compound, space group, method, remark, K/μ, longitudinal speed of sound [km/s], vt [km/s], vm [km/s], Debye temperature θD [K], minimum lattice thermal conductivity κ_min [W/m-K]
Sn3Ir4Sr2Sb, "P-4m2, No. 115", r2SCAN, "metallic, and in good metals electrons carry most of the heat", 3.19, 3.95, 1.86, 2.09, 221, 0.54
Tm(HCO2)3, "R3m, No. 160", r2SCAN, -, 2.41, 6.00, 3.10, 3.47, 495, 1.6
C6H13O3P, P21/m, r2SCAN+rVV10, -, 2.19, 3.95, 2.10, 2.35, 348, 1.1
BiCaO3, "R-3, No. 148", r2SCAN, -, 2.27, 4.95, 2.61, 2.92, 351, 0.93
InAg6Mg, "Amm2, No. 38", r2SCAN, "metallic, and in good metals electrons carry most of the heat", 4.18, 3.63, 1.54, 1.75, 199, 0.55
Ru2MgY2, "Immm, No. 71", r2SCAN, "metallic, and in good metals electrons carry most of the heat", 2.57, 4.60, 2.33, 2.61, 282, 0.68
Al5MgSc2, "Amm2, No. 38", r2SCAN, "metallic, and in good metals electrons carry most of the heat", 1.44, 7.40, 4.44, 4.92, 560, 1.3
CuSrBaO3, "C2/m, No. 12", r2SCAN, -, 1.98, 5.28, 2.90, 3.23, 384, 0.98